DFT results

Task: estimate the HSE06 result for F on C's site next to P on C's site in 4H-SiC (P63mc).
Answer: Eb (EF at midgap, > 0 is attractive) 0.64 eV, Eb (EF at the CBM, > 0 is attractive) 1.61 eV and Eb (neutral pair from neutral constituents, > 0 is attractive) 1.72 eV

Q: What does PBE0 give for the (V(O) + La(Hf)) complex in HfSiO₄ (#141)?
A: The Eb (La(Hf)⁰ + V(O)²⁺ → (La(Hf)–V(O))²⁺, > 0 is attractive) is 0.98 eV, the Eb (La(Hf)⁻ + V(O)²⁺ → (La(Hf)–V(O))⁺, > 0 is attractive) is 1.36 eV, the Eb (La(Hf)⁻ + V(O)⁰ → (La(Hf)–V(O))⁻, > 0 is attractive) is 0.65 eV, the Eb (La(Hf)⁻ + V(O)⁻ → (La(Hf)–V(O))²⁻, > 0 is attractive) is 0.44 eV and the Eb (La(Hf)⁻ + V(O)²⁻ → (La(Hf)–V(O))³⁻, > 0 is attractive) is -0.50 eV.

Task: estimate the HSE06 result for the (Ta(Zr) + Sc(Zr)) complex in monoclinic ZrO₂ (#14).
Answer: Eb (Sc(Zr)⁰ + Ta(Zr)⁺ → (Sc(Zr)–Ta(Zr))⁺, > 0 is attractive) 0.04 eV, Eb (Sc(Zr)⁻ + Ta(Zr)⁺ → (Sc(Zr)–Ta(Zr))⁰, > 0 is attractive) 0.24 eV and Eb (Sc(Zr)⁻ + Ta(Zr)⁰ → (Sc(Zr)–Ta(Zr))⁻, > 0 is attractive) 0.04 eV

Task: estimate the HSE06 result for the (O(N) + C(N)) complex in w-AlN (remark: C_N(+5) may not be converged).
Answer: Eb (EF at the VBM, > 0 is attractive) -1.31 eV

Q: What does r2SCAN give for the (N(O) + Cl(O)) complex in α-Al₂O₃ (#167)?
A: The Eb (Cl(O)⁺ + N(O)⁺ → (Cl(O)–N(O))²⁺, > 0 is attractive) is -0.07 eV, the Eb (Cl(O)⁺ + N(O)⁰ → (Cl(O)–N(O))⁺, > 0 is attractive) is 0.29 eV and the Eb (Cl(O)⁺ + N(O)⁻ → (Cl(O)–N(O))⁰, > 0 is attractive) is 0.61 eV.

Task: estimate the r2SCAN result for the (Ga(As) + Cu(Ga)) complex in ZB GaAs (remark: Cu_Ga–Ga_As can rearrange into a lower defect).
Answer: Eb (Cu(Ga)⁻ + Ga(As)⁺ → (Cu(Ga)–Ga(As))⁰, > 0 is attractive) 1.32 eV, Eb (Cu(Ga)⁻ + Ga(As)⁰ → (Cu(Ga)–Ga(As))⁻, > 0 is attractive) 1.06 eV and Eb (Cu(Ga)⁻ + Ga(As)⁻ → (Cu(Ga)–Ga(As))²⁻, > 0 is attractive) 0.81 eV

Task: estimate the PBE0 result for the (Hᵢ + Ti(In)) complex in bixbyite In₂O₃ (#206).
Answer: Eb (Ti(In)⁺ + Hᵢ⁺ → (Ti(In)–Hᵢ)²⁺, > 0 is attractive) -0.24 eV

Task: estimate the HSE06 result for the (V(O) + La(Hf)) complex in ZrHfO₄ (#7) (alloy with ordered site occupancy).
Answer: Eb (EF at midgap, > 0 is attractive) 1.17 eV, Eb (EF at the CBM, > 0 is attractive) 0.33 eV and Eb (neutral pair from neutral constituents, > 0 is attractive) 4.12 eV